{"compound": "Co2NF", "space_group": "R3m", "method": "LDA", "remark": "another spin order may be lower", "total magnetic moment [μB/formula unit]": 1.79}
{"compound": "CsSc2Si2Te2", "space_group": "P-3m1", "method": "r2SCAN", "total magnetic moment [μB/formula unit]": 0.00}
{"compound": "Ti2Co", "space_group": "I4/mmm", "method": "HSE06", "total magnetic moment [μB/formula unit]": 0.48}
{"compound": "Cu2MgZrSe4", "space_group": "I-42m", "method": "PBE", "total magnetic moment [μB/formula unit]": 0.00}
{"compound": "SrMg3Tl", "space_group": "P4/nmm", "method": "PBEsol", "total magnetic moment [μB/formula unit]": 0.00}
{"compound": "HfCuGa", "space_group": "P63/mmc", "method": "r2SCAN", "total magnetic moment [μB/formula unit]": 0.00}
{"compound": "Mg4HgIn", "space_group": "Amm2", "method": "r2SCAN", "total magnetic moment [μB/formula unit]": 0.00}
{"compound": "ZnB2O4", "space_group": "P21212", "method": "PBE", "total magnetic moment [μB/formula unit]": 0.00}
{"compound": "HgGaF5", "space_group": "C2/c", "method": "r2SCAN", "total magnetic moment [μB/formula unit]": 0.00}
{"compound": "Zn2Ge5N8", "space_group": "P-42m", "method": "r2SCAN", "total magnetic moment [μB/formula unit]": 0.00}
{"compound": "NaHSO4", "space_group": "P21/c", "method": "r2SCAN+rVV10", "total magnetic moment [μB/formula unit]": 0.00}
{"compound": "Co3RhIn4", "space_group": "Im-3m", "method": "r2SCAN", "total magnetic moment [μB/formula unit]": 1.19}
{"compound": "Hg3ZnSe4", "space_group": "I-42m", "method": "r2SCAN+rVV10", "total magnetic moment [μB/formula unit]": 0.00}
{"compound": "Ag3TaF8", "space_group": "I422", "method": "r2SCAN", "total magnetic moment [μB/formula unit]": 0.00}
{"compound": "Mg2SiO4", "space_group": "Cmc21", "method": "r2SCAN0", "total magnetic moment [μB/formula unit]": 0.00}
{"compound": "NaLiMo2O4", "space_group": "C2/m", "method": "r2SCAN+U", "total magnetic moment [μB/formula unit]": 0.00}